crystal & symmetry & case & theory & result \\
\hline
MgCdS2 & P-4m2 & holes & r2SCAN+SOC & peak relaxation-time-normalized power factor at room temperature with S at least 100 μV K⁻¹ in absolute value 18 ×10¹⁰ W/(m K² s) \\
La8Rh5Au & I-4 & - & r2SCAN & volume 26.6 Å³/atom \\